Computed values

Crystal; Symmetry; experiment; Theory; Result
Np1 Sc1 Se4 Tl2; P2/m, no. 10; -; r²SCAN+rVV10; "density of states effective mass for electrons 1.5 m₀; Nc at room temperature 4.5e+19 cm^-3; separation between the lowest conduction band and the next one of the same spin 0.00 eV; effective hole mass 0.78 m₀; hole DOS mass mdh 2.1 m₀; valence band effective density of states Nv at room temperature 7.8e+19 cm^-3"
ZnSiF6; P-31c; -; r2SCAN; "density of states effective mass for electrons 0.57 m₀; Nc at room temperature 1.1e+19 cm^-3; energy separation between the two lowest conduction bands 1.63 eV; effective hole mass 5.5 m₀; hole DOS mass mdh 8.6 m₀; valence band effective density of states Nv at room temperature 6.3e+20 cm^-3"
Cd2 K2 S4 Sr1; C2/m, no. 12; -; r²SCAN+rVV10; "density of states effective mass for electrons 0.31 m₀; Nc at room temperature 4.3e+18 cm^-3; energy separation between the two lowest conduction bands 1.19 eV; effective hole mass 1.2 m₀; hole DOS mass mdh 3.8 m₀; valence band effective density of states Nv at room temperature 1.9e+20 cm^-3"
As2 B1 Cs2 Rb1; C2/c, no. 15; -; r²SCAN+rVV10; "density of states effective mass for electrons 1.1 m₀; Nc at room temperature 3e+19 cm^-3; energy separation between the two lowest conduction bands 0.54 eV; effective hole mass 3.0 m₀; hole DOS mass mdh 4.9 m₀; valence band effective density of states Nv at room temperature 2.7e+20 cm^-3"
Bi1 Na1 O3 Sr1; P21/m, no. 11; -; r2SCAN; "density of states effective mass for electrons 1.7 m₀; Nc at room temperature 5.7e+19 cm^-3; energy separation between the two lowest conduction bands 0.21 eV; effective hole mass 2.9 m₀; hole DOS mass mdh 6.9 m₀; valence band effective density of states Nv at room temperature 4.5e+20 cm^-3"
B2 Ni5 O10 Zr1; Pmc21, no. 26; -; r²SCAN+U; "density of states effective mass for electrons 2.9 m₀; Nc at room temperature 1.2e+20 cm^-3; separation between the lowest conduction band and the next one of the same spin 0.00 eV; exchange splitting between the conduction band minima of the two spin channels 0.06 eV; effective hole mass 3.6 m₀; hole DOS mass mdh 5.4 m₀"
LiMg6ScO8; P4/mmm; -; r2SCAN; "density of states effective mass for electrons 2.1 m₀; Nc at room temperature 7.7e+19 cm^-3; energy separation between the two lowest conduction bands 0.13 eV; effective hole mass 2.2 m₀; hole DOS mass mdh 2.2 m₀; valence band effective density of states Nv at room temperature 8.1e+19 cm^-3"
C14H15BrO; P21, no. 4; -; r²SCAN+rVV10; "density of states effective mass for electrons 8.7 m₀; Nc at room temperature 6.4e+20 cm^-3; energy separation between the two lowest conduction bands 0.00 eV; effective hole mass 12 m₀; hole DOS mass mdh 8.7 m₀; valence band effective density of states Nv at room temperature 6.4e+20 cm^-3"
C6H4BaN2O5; P-1, no. 2; -; r²SCAN+rVV10; "density of states effective mass for electrons 8.2 m₀; Nc at room temperature 5.9e+20 cm^-3; energy separation between the two lowest conduction bands 0.02 eV; effective hole mass 4.7 m₀; hole DOS mass mdh 9.0 m₀; valence band effective density of states Nv at room temperature 6.8e+20 cm^-3"
Ba4 Fe1 O9 Rh2; P321, no. 150; -; r²SCAN+U; "density of states effective mass for electrons 6.2 m₀; Nc at room temperature 3.8e+20 cm^-3; separation between the lowest conduction band and the next one of the same spin 0.01 eV; exchange splitting between the conduction band minima of the two spin channels 0.01 eV; effective hole mass 8.2 m₀; hole DOS mass mdh 8.8 m₀"
Ga1 Ir1 Li4 O6; C2, no. 5; -; r2SCAN; "density of states effective mass for electrons 3.9 m₀; Nc at room temperature 1.9e+20 cm^-3; separation between the lowest conduction band and the next one of the same spin 0.29 eV; effective hole mass 2.8 m₀; hole DOS mass mdh 8.4 m₀; valence band effective density of states Nv at room temperature 6.1e+20 cm^-3"
14H-SiC; -; SiC (6H, P63mc): hole mass = 1 m_e; r2SCAN; "density of states effective mass for electrons 1.2 m₀; Nc at room temperature 3.1e+19 cm^-3; energy separation between the two lowest conduction bands 0.09 eV; effective hole mass 1.5 m₀; hole DOS mass mdh 2.3 m₀; valence band effective density of states Nv at room temperature 9e+19 cm^-3"
Cu1 Sc1 Se2; C2/m, no. 12; -; r2SCAN; "density of states effective mass for electrons 0.58 m₀; Nc at room temperature 1.1e+19 cm^-3; energy separation between the two lowest conduction bands 0.65 eV; effective hole mass 0.53 m₀; hole DOS mass mdh 0.86 m₀; valence band effective density of states Nv at room temperature 2e+19 cm^-3"
Co2 Fe3 O24 P6 W1; R3, no. 146; -; r²SCAN+U; "density of states effective mass for electrons 14 m₀; Nc at room temperature 1.3e+21 cm^-3; separation between the lowest conduction band and the next one of the same spin 0.00 eV; exchange splitting between the conduction band minima of the two spin channels 0.21 eV; hole DOS mass mdh 17 m₀; valence band effective density of states Nv at room temperature 1.7e+21 cm^-3"
K2NaLuF6; Fm-3m; -; r2SCAN; "density of states effective mass for electrons 0.55 m₀; Nc at room temperature 1e+19 cm^-3; energy separation between the two lowest conduction bands 2.44 eV; energy separation between the two highest valence bands 0.00 eV"
Li3 Sc1 Te6 Y2; C2/m, no. 12; -; r²SCAN+rVV10; "density of states effective mass for electrons 1.1 m₀; Nc at room temperature 3.1e+19 cm^-3; energy separation between the two lowest conduction bands 0.27 eV; effective hole mass 0.56 m₀; hole DOS mass mdh 1.5 m₀; valence band effective density of states Nv at room temperature 4.5e+19 cm^-3"
B9 Ba3 Lu1 O18; P63/m, no. 176; -; r2SCAN; "density of states effective mass for electrons 0.55 m₀; Nc at room temperature 1e+19 cm^-3; energy separation between the two lowest conduction bands 0.48 eV; effective hole mass 6.1 m₀; hole DOS mass mdh 12 m₀; valence band effective density of states Nv at room temperature 1e+21 cm^-3"
Cl6 K1 U1 V1; P-31c, no. 163; -; r²SCAN+U+rVV10; "density of states effective mass for electrons 11 m₀; Nc at room temperature 9.7e+20 cm^-3; separation between the lowest conduction band and the next one of the same spin 0.00 eV; exchange splitting between the conduction band minima of the two spin channels 0.57 eV; hole DOS mass mdh 38 m₀; valence band effective density of states Nv at room temperature 5.8e+21 cm^-3"
K1 Nb1 S2; P63/mmc, no. 194; -; r2SCAN; "density of states effective mass for electrons 4.1 m₀; Nc at room temperature 2.1e+20 cm^-3; energy separation between the two lowest conduction bands 0.00 eV; effective hole mass 0.56 m₀; hole DOS mass mdh 0.55 m₀; valence band effective density of states Nv at room temperature 1e+19 cm^-3"
ordered Rb1.5Na0.5CO3; P-3m1, no. 164; -; r2SCAN; "density of states effective mass for electrons 0.58 m₀; Nc at room temperature 1.1e+19 cm^-3; energy separation between the two lowest conduction bands 1.44 eV; effective hole mass 4.4 m₀; hole DOS mass mdh 5.7 m₀; valence band effective density of states Nv at room temperature 3.4e+20 cm^-3"
K2 Mn1 Na1 O4; Fddd, no. 70; -; r²SCAN+U; "density of states effective mass for electrons 15 m₀; Nc at room temperature 1.5e+21 cm^-3; separation between the lowest conduction band and the next one of the same spin 0.00 eV; effective hole mass 18 m₀; hole DOS mass mdh 15 m₀; valence band effective density of states Nv at room temperature 1.4e+21 cm^-3"
Br1 I2 K3; P-3m1, no. 164; -; r²SCAN+rVV10; "density of states effective mass for electrons 0.36 m₀; Nc at room temperature 5.5e+18 cm^-3; energy separation between the two lowest conduction bands 1.22 eV; effective hole mass 2.6 m₀; hole DOS mass mdh 4.2 m₀; valence band effective density of states Nv at room temperature 2.1e+20 cm^-3"
Cs1 F7 Gd2; Cmmm, no. 65; -; r2SCAN; "density of states effective mass for electrons 42 m₀; Nc at room temperature 6.8e+21 cm^-3; separation between the lowest conduction band and the next one of the same spin 0.00 eV; effective hole mass 11 m₀; hole DOS mass mdh 21 m₀; valence band effective density of states Nv at room temperature 2.4e+21 cm^-3"
C15H30O4; P1, no. 1; -; r²SCAN+rVV10; "density of states effective mass for electrons 1.3 m₀; Nc at room temperature 3.7e+19 cm^-3; energy separation between the two lowest conduction bands 0.87 eV; effective hole mass 7.9 m₀; hole DOS mass mdh 9.2 m₀; valence band effective density of states Nv at room temperature 7e+20 cm^-3"